First-principles data

Q: What does HSE06 give for a MgIrRhAl(110) slab [No. 216] (film 4.3 angstroms in thickness)?
A: The calculated E_gap is 0.00 eV.

Task: estimate the r2SCAN+rVV10 result for a Fm-3m K2Te (111)/R-3 MnTiO3 (01-12) stack.
Answer: work of separation W_sep 0.494 J/m^2, d_min (film–substrate) 2.49 angstrom and interfacial dipole -2.00 eV

Task: estimate the r2SCAN result for VRuRhPt [No. 47].
Answer: (ρλ)_max (worst transport axis) 11.7 ×10⁻¹⁶ Ω m²

Task: estimate the r2SCAN result for a neutral vacant Fe site in D03 Fe3Ge (Fe-rich chemical potential, lattice site 8c, frac. coords. [0.25, 0.25, 0.25]).
Answer: formation enthalpy 0.23 eV

Task: estimate the r2SCAN+U result for K2TlCeCl6 [P21/c].
Answer: volume per atom 33.0 Å³ per atom

Task: estimate the r2SCAN result for a HfMoO4(130) slab [No. 65].
Answer: surface energy per unit area 1.29 J/m^2

Task: estimate the r2SCAN result for a Ni3Pd5Ag(910) slab [No. 107].
Answer: surface energy per unit area 1.53 J/m^2

Q: What does r2SCAN+rVV10 with HSE06 band edges give for a Zn-on-Cd antisite in CdZn2Te3 [No. 9] (in the growth limit that most favours this defect)?
A: The energy of defect formation with the Fermi level at the gap centre is 0.03 eV.